Simulation summary

DFT-HSE06 gives Bi2Fe2O7 (Fd-3m, no. 227) a calculated band gap in one spin channel of 2.44 eV.
r2SCAN+rVV10 predicts that Pnma IrSi(101) on Fm-3m RbCl(100) (remark: this method failed a lab check: work of separation) has a work of separation of 0.30 J/m2.
DFT-r2SCAN gives Cu4Au3Al (P4/mmm) a n(Cu 3d) per atom summed over filled states of 9.8, a Cu 3d-band center vs. EF (occupied states) of -2.97 eV, a n(Au 5d) per atom summed over filled states of 9.7, an Au 5d-band center vs. EF (occupied states) of -4.88 eV, a n(Al 3p) per atom summed over filled states of 2.6 and an Al 3p-band center vs. EF (occupied states) of -4.48 eV.
DFT-r2SCAN gives Li3BiO4 (P42/mnm, no. 136) an ab-plane effective electron mass of 0.64 m_e and an electron m* (∥ c) of 0.52 m_e.
HSE06 with spin–orbit coupling predicts that holes in ZnCl2 (P42/nmc) has a Seebeck coefficient (1e+18 cm⁻³ doping, 300 K) of 663 μV/K, a Seebeck coefficient (1e+19 cm⁻³ doping, 300 K) of 466 μV/K, a Seebeck coefficient (1e+20 cm⁻³ doping, 300 K) of 278 μV/K and a Seebeck coefficient (1e+21 cm⁻³ doping, 300 K) of 126 μV/K.
r2SCAN+rVV10 gives Rb2AgPBr6 (Fm-3m, no. 225) a distance to the convex hull of 23 meV atom⁻¹, an atomization energy per atom of 2.75 eV/atom and a calculated density of 4.35 g cm⁻³.
MACE-MPA-0 (machine-learned potential) predicts that Ti3MoCN (Imm2, no. 44) has an atomic volume of 12.9 Å^3/atom.
DFT-r2SCAN predicts that Sc8AgGa2 (C2/m, no. 12) has a formation energy of -0.27 eV/atom.
DFT-HSE06 gives Zn2Be2SeS3 (Pmn21, no. 31) (carriers: holes) a smallest eigenvalue of the HSE06 hole effective mass tensor of 0.31 m_e, a HSE06-calculated hole mass mh along the highest-mass direction of 1.86 m_e, an assured HSE06 hole DOS effective mass of 0.90 m_e, a p-type Fermi surface complexity factor calculated with the HSE06 hybrid functional of 1.5, an assured HSE06 complexity factor for holes of 1.5 and a smallest HSE06 direct gap between the top two valence bands near the band edge of 0.22 eV.
DFT-PBEsol gives Rh2CoSn (I4/mmm) an element-resolved orbital moment for the most magnetic element of 0.121 μ_B.
r2SCAN shifted to the HSE06 gap gives Rb2Na2BaF7 (C2/m, no. 12) a refractive index at 589 nm at 19° to the c axis of 2.49, a refractive index for 589 nm light polarised parallel to the b-axis of 0.88 and a principal refractive index at 589 nm (26° from a) of 1.51.
r2SCAN+rVV10 predicts that 1L-phosphorene/1L-antimonene has a binding energy between the layers of 16.82 meV/Å^2, an interlayer spacing of 3.504 Å and an interfacial dipole of 0.14 eV.
DFT-r2SCAN gives LaMg3In4 (P4/mmm, no. 123) a closest Mg–In contact distance of 3.09 Å and a closest La–In contact distance of 3.33 Å.
DFT-r2SCAN gives V3S4 (C2/m, no. 12) a root mean square displacement (RMSD) of V along the crystallographic a axis at 298 K of 0.071 Å, an rms displacement u_rms of V along [010] at T = 298 K of 0.080 Å, a square root of the c-axis mean-square displacement (MSD) of V at 298 K of 0.073 Å, a root mean square displacement (RMSD) of S along the crystallographic a axis at 298 K of 0.073 Å, an rms displacement u_rms of S along [010] at T = 298 K of 0.073 Å and a square root of the c-axis mean-square displacement (MSD) of S at 298 K of 0.072 Å.
DFT-r2SCAN predicts that Sc3TeS (P21/m) has a ρλ figure of merit along the worst transport axis of 40.2 ×10⁻¹⁶ Ω m².
r2SCAN+rVV10, against HSE06's band edges gives a P interstitial (P_i) in SiSeS (P21/c, no. 14) a donor CTL below the CB minimum of 2.53 eV, an acceptor energy level EA measured from the top of the valence band of 2.15 eV and an ionisation energy of the defect's deepest level with respect to the closer band edge of 1.55 eV.
DFT-PBEsol gives MgMnF6 (R-3, no. 148) (P = 10 GPa) a maximum site-projected spin moment of 2.668 μ_B.
DFT-r2SCAN predicts that LaPdCuGa (R3m, no. 160) has a main component Vzz of the EFG tensor at La of -9.91 ×10²¹ V/m², an EFG asymmetry (La) of 0.00, a magnitude of e²qQ/h at the La site of 49.3 MHz, a highest-frequency La NQR line of 10.6 MHz, a main component Vzz of the EFG tensor at Pd of 12.2 ×10²¹ V/m² and an EFG asymmetry (Pd) of 0.00.
r2SCAN+U predicts that NiV2Te2O10 (P-1, no. 2) (at 600 kelvin) has a phonon frequency below which 50% of the heat is carried for a grain size of 100 nm of 73 cm^-1 and a phonon frequency below which 90% of the heat is carried for a grain size of 100 nm of 403 cm^-1.
DFT-r2SCAN gives the (0001) face of Fe3Ga2 (R-3m, no. 166) (outermost layer a half-occupied layer of Fe, subsurface Ga) a specific surface energy of 1.46 J/m2.
DFT-r2SCAN gives Remeika phase Sr3Ir4Sn13 a calculated density of 8.89 g cm⁻³.
DFT-r2SCAN predicts that Sr2NiPdIn4 (Amm2, no. 38) has a lightness in the CIE L*a*b* color space of 77, a CIELAB a* (+ red, − green) of -1, a CIELAB yellow-blue coordinate b* of -1 and a chroma (C*ab) of 2.
r2SCAN+rVV10 gives Li6AcSb3 (R-3m, no. 166) a magnetization M of 0.00 μB/atom.
r2SCAN with spin–orbit coupling gives holes in CaMg2P2 (P-3m1) a Seebeck coefficient (1e+18 cm⁻³ doping, 600 K) of 572 μV/K, a Seebeck coefficient (1e+19 cm⁻³ doping, 600 K) of 377 μV/K, a Seebeck coefficient (1e+20 cm⁻³ doping, 600 K) of 208 μV/K and a Seebeck coefficient (1e+21 cm⁻³ doping, 600 K) of 95 μV/K.
DFT-HSE06 gives Ca2CuRuO6 (P21/c) a calculated Eg (direct) of 1.29 eV.
DFT-r2SCAN predicts that RhGa2Al (Cmcm, no. 63) has a main component Vzz of the EFG tensor at Rh of 4.87 ×10²¹ V/m², an EFG asymmetry (Rh) of 0.03, a main component Vzz of the EFG tensor at Ga of -5.30 ×10²¹ V/m², an EFG asymmetry (Ga) of 0.81, a magnitude of e²qQ/h at the Ga site of 21.9 MHz and a highest-frequency Ga NQR line of 12.1 MHz.
DFT-r2SCAN predicts that In5Ga3 (Cmmm, no. 65) has an ε2^inter(0.5 eV) of 190, an ε2^inter(0.75 eV) of 98, an ε2^inter(1 eV) of 70, an ε2^inter(1.25 eV) of 49, an ε2^inter(1.5 eV) of 31 and an ε2^inter(2 eV) of 13.
DFT-r2SCAN gives Ni2ZnP (Pnma, no. 62) a Drude plasma energy ħΩ_p of 3.08 eV, a square root of the mean-square Fermi velocity of 4.16 ×10⁵ m/s, a resistivity–mean free path product (ρλ) of 22.8 ×10⁻¹⁶ Ω m², a minimum plasma frequency of 2.72 eV, a maximum plasma energy ħω_p of 3.43 eV and a resistivity × MFP along the best axis of 18.7 ×10⁻¹⁶ Ω m².
DFT-r2SCAN gives W10Re2GeSi (Pmma) a shear elastic modulus of 163 GPa and a Young's modulus of elasticity of 415 GPa.
r2SCAN+rVV10 predicts that Cs3Er3US8 (R-3m, no. 166) has a n(S 3p) per atom summed over filled states of 4.8 and an occupied S 3p band center relative to the valence band maximum of -2.73 eV.
HSEsol predicts that KSiH3 (Pnma, no. 62) has a calculated Eg (direct) of 2.71 eV, a calculated density of 1.53 g cm⁻³ and an energy relative to the most stable decomposition products of 47 meV atom⁻¹.
r2SCAN+rVV10 predicts that P42/mnm RuO2(110) on I41/amd Mo2N(001) has a work of separation of 3.17 J/m2, a closest atomic contact across the interface of 2.04 Å and a contact potential difference of 2.00 eV.